Calculated properties

At the r2SCAN meta-GGA level, KSr2NbS5 (I4/mcm) shows a magnetic moment of 0.00 μB/formula unit.

According to r2SCAN meta-GGA, Ag3SrTa3O10 (Fmm2) has a magnetic moment of 0.00 μB/formula unit.

At the r2SCAN meta-GGA level, ZrIrSi (Pnma, #62) shows a magnetic moment of 0.00 μB/formula unit.

According to PBE+U, Be3Mn5Co4O16 (C2) (remark: another spin order may be lower) has a magnetic moment of 5.01 μB/formula unit.

According to r2SCAN meta-GGA, Mg2TaN3 (C2/c, #15) has a magnetic moment of 0.00 μB/formula unit.

At the DFT (PBE) level, NiPd3 (I4/mmm) shows a magnetic moment of 1.8 μB/formula unit.

According to r2SCAN meta-GGA, GaGeO2 (R3m, #160) has a magnetic moment of 0.00 μB/formula unit.

At the r2SCAN meta-GGA level, CuNbF6 (P312, #149) shows a magnetic moment of 0.00 μB/formula unit.

According to r2SCAN meta-GGA, Mn2FeAl3 (P4/mmm, #123) (remark: doubtful: it relaxed to a cell whose proportions differ from the given one's by over 8%) has a magnetic moment of 6.56 μB/formula unit.

According to r2SCAN meta-GGA, Bi2NpO6 (Pnnm) has a magnetic moment of 1.00 μB/formula unit.

According to optB88-vdW, RuCoSi2 (P21, #4) (remark: other calculations of this phase find no net moment) has a magnetic moment of 0.65 μB/formula unit.

According to r2SCAN meta-GGA, V4InGeC2 (P-6m2, #187) has a magnetic moment of 0.00 μB/formula unit.

According to HSE06 hybrid DFT, K4MnPtF12 (R-3m, #166) (remark: another spin order may be lower) has a magnetic moment of 3.00 μB/formula unit.

At the GAM level, Ru4NiAu (P4/mmm) (remark: doubtful; another spin order may be lower) shows a magnetic moment of 0.93 μB/formula unit.

At the r²SCAN+U+rVV10 level, Co(OH)2 (cobaltous hydroxide) (C2/m, #12) shows a magnetic moment of 0.00 μB/formula unit.

At the r2SCAN meta-GGA level, La2YWO3N3 (P21, #4) shows a magnetic moment of 0.00 μB/formula unit.

According to r2SCAN meta-GGA, BaPtAs (P-6m2) has a magnetic moment of 0.00 μB/formula unit.

According to r²SCAN+rVV10, Pd3Pb2Te2 (Pmmn) has a magnetic moment of 0.00 μB/formula unit.

At the r2SCAN meta-GGA level, Mn2AsP (Pmmn) shows a magnetic moment of 0.00 μB/formula unit.

According to r²SCAN+U, MgMo2O5 (Cmcm, #63) has a magnetic moment of 0.00 μB/formula unit.

According to r2SCAN meta-GGA, Sr3V2O5F2 (I4/mmm, #139) has a magnetic moment of 0.01 μB/formula unit.

According to DFT (PBEsol), TiVO4 (I-4m2, #119) has a magnetic moment of 0.98 μB/formula unit.

According to vdW-DF-cx, Ca2LaIr (Cmcm, #63) has a magnetic moment of 0.00 μB/formula unit.

According to r²SCAN+U+rVV10, Cs3Cu2MnBr9 (P-3m1, #164) has a magnetic moment of 3.0 μB/formula unit.